Simulation summary

Within r2SCAN+rVV10, monoclinic Cs$_{2}$TeSe$_{4}$ (space group C2/m, No. 12) is found to have a mean atomic volume of 35 Å³/atom.
Within r²SCAN, monoclinic Sc$_{4}$SiTeSe$_{2}$ (space group P2/m, No. 10) is found to have a shortest Sc–Si distance of 2.66 Å, a shortest Sc–Se distance of 2.69 Å and a shortest Sc–Te distance of 2.88 Å.